First-principles data

At the r²SCAN+D3(BJ) level, S$_{2}$Sc$_{3}$Te (P$\bar{3}$m1, trigonal) (external pressure of 1 GPa) shows a V/N of 22 Å³/atom.

At the r²SCAN+rVV10 level, bismuth zinc zirconium oxide (Bi$_{2}$ZnZrO$_{6}$) (P2$_{1}$, monoclinic) shows a V/N of 14 Å³/atom.

At the PET-MAD-S 1.6 (machine-learned potential) level, cesium potassium mercury fluoride (CsKHgF$_{6}$) (P3m1, trigonal) shows a V/N of 18 Å³/atom.

At the r²SCAN level, gadolinium tin germanide (GdSnGe) (Cmcm, orthorhombic) shows a V/N of 24 Å³/atom.